Q: What does HSE06 give for Ga₃AlAsSb₂P [#6]?
A: The volume of the conventional unit cell is 200.5 Å³ and the number of atoms in the cell is 8.

Task: estimate the GGA-PBEsol result for NaLa₂FeO₆ [#148].
Answer: volume of the conventional unit cell (hexagonal axes) 363.1 Å³ and number of formula units Z 3

Task: estimate the r2SCAN+U+rVV10 result for O1-NiO₂.
Answer: volume of the conventional unit cell (3 atoms) 28.89 Å³

Q: What does r²SCAN give for ordered W₀.₅Mo₀.₅O₂ [#4]?
A: The volume of the conventional unit cell is 132.4 Å³, the number of atoms in the cell is 12 and the volume per atom is 11.03 Å³.